DFT results

Formula & Symmetry & Method & Remark & Result \\
\hline
FeCo$_2$Pt intermetallic & Cm, monoclinic & SevenNet-l3i5 (machine-learned potential) & - & unit cell volume 296.2 Å³; number of atoms in the cell 24 \\
Ba3Sc2O6 & I4/mmm & PET-MAD-S 1.6 (machine-learned potential) & - & unit cell volume (Z = 2) 368.7 Å³; volume per atom 16.76 Å³ \\
BiSbO$_4$ & Cmcm, orthorhombic & r²SCAN & - & unit cell volume (Z = 4) 327.8 Å³ \\
Sc$_4$GeS$_3$ & I4/mmm, tetragonal & r2SCAN+rVV10 & - & unit cell volume (Z = 2) 293.8 Å³; volume per atom 18.36 Å³ \\
IrPt$_2$Al$_2$ intermetallic & C2/m, monoclinic & GGA-PBEsol & - & unit cell volume (10 atoms) 150.0 Å³ \\
LaCoGe & P4/nmm & rVV10 & - & unit cell volume (Z = 2) 126.6 Å³ \\
cadmium manganese oxide (CdMnO$_3$) & I4/mcm, tetragonal & PET-OMat-S (machine-learned potential) & - & unit cell volume (20 atoms) 217.5 Å³; volume per atom 10.87 Å³ \\
Ba2PdCuAl6 & R-3m & PET-OMat-S (machine-learned potential) & - & unit cell volume (hexagonal axes, 30 atoms) 689.6 Å³ \\
Al$_3$B$_2$As$_5$ & R3m, rhombohedral & GGA-PBEsol & - & unit cell volume (hexagonal axes) 570.4 Å³; number of atoms in the cell 30 \\
Pb$_7$SnS$_4$Se$_4$ & Cmmm, orthorhombic & r²SCAN & - & unit cell volume 884.1 Å³; number of formula units Z 2 \\
barium chromium tungsten oxide (Ba$_3$Cr$_2$WO$_9$) & P6$_3$/mmc, hexagonal & r2SCAN+U & - & unit cell volume 396.6 Å³; number of atoms in the cell 30; volume per atom 13.22 Å³ \\
IrSeBr & Pmmn & r2SCAN+rVV10 & - & unit cell volume 139.4 Å³; number of atoms in the cell 6; volume per atom 23.23 Å³ \\
gallium aluminum nitride (GaAlN$_2$) & Pmm2, orthorhombic & HSE & - & unit cell volume 130.6 Å³; number of formula units Z 3 \\
BaAuSn2Ge & I4mm & GGA-PBEsol & - & unit cell volume 256.4 Å³; number of formula units Z 2 \\
Li2HgSe & Fm-3m & HSE & - & unit cell volume 309.4 Å³; number of atoms in the cell 16 \\
magnesium vanadium oxide (MgV$_2$O$_6$) & C2/m, monoclinic & GGA-PBEsol & doubtful: the cells may differ in a second way, such as a distortion that only some of them made, so their differences needn't come from the stated change & unit cell volume (18 atoms) 236.7 Å³ \\